First-principles data

We ran r²SCAN on the Mn-Fe-Al compound MnFe$_6$Al$_5$ [Cmmm] and found that its energy above hull is 108 meV/atom, its cohesive energy is 4.24 eV/atom, its states at Fermi level is 0.62 per eV per atom, its unenhanced Sommerfeld coefficient is 17.5 mJ/(mol K²) and its density is 5.77 g/cm³.
When TiPd2 [I4/mmm] (+2% uniaxial strain along [100]) is calculated with PBEsol+DMFT, the electronic heat capacity coefficient γ is 5.007 mJ/(mol K²).
When the (110) face of Mo-Pt compound MoPt$_2$ [Immm] (thickness t = 6.8 Å) is calculated with PBEsol+DMFT, the electronic heat capacity coefficient γ is 7.122 mJ/(mol K²).
We ran r2SCAN+rVV10 on the La-Au-Bi compound LaAu$_2$Bi [Fm$\bar{3}$m] and found that its energy above hull is 91 meV/atom, its cohesive energy is 4.31 eV/atom, its states at Fermi level is 0.36 per eV per atom, its unenhanced Sommerfeld coefficient is 3.44 mJ/(mol K²), its density is 12.65 g/cm³ and its formation energy with spin-orbit coupling is -0.681 eV/atom.